Calculated properties

Calculations on TiMnRuSb (F-43m) with r²SCAN yield an electronic dielectric constant of 26.6, an ionic contribution to the dielectric constant of 30.8, an optical index n of 5.16, a birefringence of 0.000, a normal-incidence reflectivity from ε$_∞$ of 0.456 and an electronic polarizability of 12.4 Å³ per formula unit.
Calculations on GaV2O6 (Cm) with r2SCAN+U and HSE06 (remark: has imaginary modes) yield an electronic dielectric constant of 4.26, an optical index n of 2.06, a birefringence of 0.123, a normal-incidence reflectivity from ε$_∞$ of 0.121, an electronic polarizability of 13.9 Å³ per formula unit and a maximum polar-mode LO frequency ω$_{LO}$ of 1071 cm⁻¹.
With r2SCAN+U+rVV10 and HSE06, we obtain for CrSn$_2$F$_6$ (P$\bar{1}$, triclinic) an electronic dielectric constant of 3.13, an ionic contribution to the dielectric constant of 6.72, an optical index n of 1.77, a birefringence of 0.127, a normal-incidence reflectivity from ε$_∞$ of 0.077 and an electronic polarizability of 13.8 Å³ per formula unit.
With HSE, we obtain for KNa2CuO2 (I4mm) an electronic dielectric constant of 2.94, an optical index n of 1.71, a birefringence of 0.016, a normal-incidence reflectivity from ε$_∞$ of 0.069 and an electronic polarizability of 9.41 Å³ per formula unit.
Calculations on V$_4$O$_3$F$_9$ (C2, monoclinic) with r2SCAN+U and HSE06 (remark: has imaginary modes) yield an electronic dielectric constant of 3.82, an optical index n of 1.95, a birefringence of 0.479, a normal-incidence reflectivity from ε$_∞$ of 0.104, an electronic polarizability of 23.0 Å³ per formula unit and a maximum polar-mode LO frequency ω$_{LO}$ of 881 cm⁻¹.
Calculations on YO(OH) (P21/m) with r²SCAN yield an electronic dielectric constant of 3.48, an optical index n of 1.87, a birefringence of 0.069, a normal-incidence reflectivity from ε$_∞$ of 0.091, an electronic polarizability of 4.77 Å³ per formula unit and a maximum polar-mode LO frequency ω$_{LO}$ of 3813 cm⁻¹. As measured, it has a size of the birefringence of 0.01 (at 589 nm).
With HSE, we obtain for InPSe3S (P1) an electronic dielectric constant of 5.99, an optical index n of 2.45, a birefringence of 0.102, a normal-incidence reflectivity from ε$_∞$ of 0.176 and an electronic polarizability of 24.0 Å³ per formula unit.
With HSE, we obtain for Cs$_2$KCoF$_6$ (Immm, orthorhombic) an electronic dielectric constant of 2.30, an optical index n of 1.52, a birefringence of 0.009, a normal-incidence reflectivity from ε$_∞$ of 0.042 and an electronic polarizability of 13.2 Å³ per formula unit.
With HSE, we obtain for Cu$_3$O$_2$(BO$_3$) (P2$_1$/c, monoclinic) an electronic dielectric constant of 6.68, an optical index n of 2.59, a birefringence of 1.329, a normal-incidence reflectivity from ε$_∞$ of 0.196 and an electronic polarizability of 14.0 Å³ per formula unit.
Calculations on manganese(IV) selenite (P2$_1$/c, monoclinic) with HSE yield an electronic dielectric constant of 4.31, an optical index n of 2.08, a birefringence of 0.221, a normal-incidence reflectivity from ε$_∞$ of 0.123 and an electronic polarizability of 15.8 Å³ per formula unit.
Calculations on Cd$_2$SeS (P3m1, trigonal) with HSEsol yield an electronic dielectric constant of 5.67, a lowest zone-centre optical mode frequency of 40 cm⁻¹ and a highest optical phonon frequency for q → 0 including the nonanalytic term of 298 cm⁻¹.
Calculations on Li$_8$CoO$_6$ (P6$_3$cm, hexagonal) with HSE yield an electronic dielectric constant of 3.26, an optical index n of 1.81, a birefringence of 0.000, a normal-incidence reflectivity from ε$_∞$ of 0.083 and an electronic polarizability of 14.3 Å³ per formula unit.
Calculations on SrZn2O3 (Immm) with r2SCANh yield an electronic dielectric constant of 3.92, a lowest zone-centre optical mode frequency of 98 cm⁻¹ and a highest optical phonon frequency for q → 0 including the nonanalytic term of 660 cm⁻¹.
With r²SCAN, we obtain for SrGaO(BO$_3$) (Pccn, orthorhombic) an electronic dielectric constant of 2.73, an ionic contribution to the dielectric constant of 4.75, an optical index n of 1.65, a birefringence of 0.077, a normal-incidence reflectivity from ε$_∞$ of 0.060 and an electronic polarizability of 8.68 Å³ per formula unit.
With r2SCAN and HSE06, we obtain for RuLi$_2$F$_6$ (P4$_2$/mnm) an electronic dielectric constant of 2.45, an ionic contribution to the dielectric constant of 4.05, an optical index n of 1.57, a birefringence of 0.037, a normal-incidence reflectivity from ε$_∞$ of 0.049 and an electronic polarizability of 7.53 Å³ per formula unit.
Calculations on MgSn(AsO$_4$)$_2$ (C2/m, monoclinic) with r²SCAN yield an electronic dielectric constant of 3.24, an ionic contribution to the dielectric constant of 5.29, an optical index n of 1.80, a birefringence of 0.054, a normal-incidence reflectivity from ε$_∞$ of 0.082 and an electronic polarizability of 15.0 Å³ per formula unit.